HfRuGa<sub>2</sub> in Cmcm | SevenNet-0 (machine-learned potential) (remark: doubtful: it relaxed to a cell whose proportions differ from the given one's by over 8%) | unit-cell volume 262.6 Å³ | number of formula units Z 4 | volume per atom 16.41 Å³